Computed values

formula	space group	theory	remark	total magnetic moment per formula unit [μB]
CrGe	P213	rev-vdW-DF2+SOC	other calculations of this phase find no net moment	0.93
Y3BiS6	No. 4	DFT-r2SCAN	-	0.00
Mn2Ru4N	No. 164	DFT-r2SCAN	-	0.00
In2Ti3TeO12	No. 3	DFT-r2SCAN	-	0.00
La12Cu5AlSi3S28	No. 1	rev-vdW-DF2	-	0.00
K2NaMoF6	No. 225	PW91	-	3.0
MoBe2C2	P63/mmc	r2SCANh	-	0.00
FeCo4Pt6Rh	No. 25	DFT-PBEsol	another spin order may be lower	12.56
PbAlF5	No. 13	DFT-r2SCAN	-	0.00
Ga11TiSe30	P1	r2SCAN+rVV10	-	0.00
LiGe	No. 74	DFT-r2SCAN	-	0.00
Hf3VTe8	No. 166	GAM	doubtful	0.00
Ca2Cu3O2Cl4	No. 139	r2SCAN+rVV10	-	0.00
La4MoSbSe2	No. 10	DFT-PBEsol	another spin order may be lower	1.01
Ru2ZrPb	No. 225	DFT-r2SCAN	-	0.00
NiCoFe4O8	No. 160	r2SCAN+U	-	11.00
Rb3(N3)F2	No. 12	DFT-r2SCAN	-	0.00
MnGeCl6	No. 146	DFT (LDA)	another spin order may be lower	5.00
LiMg2Si4N7	No. 4	DFT-HSE06	-	0.00
cubic Laves phase LaCo2	-	DFT-PBEsol	-	0.44
YPtIn2	Cmcm	DFT-r2SCAN	-	0.00
CsCuZnTe2	No. 119	DFT-r2SCAN	-	0.00
Heusler MnCo2Sb	No. 225	PBE+D2	-	6.00
MoAlOCl4	No. 12	r2SCAN+rVV10	doubtful; another spin order may be lower	0.82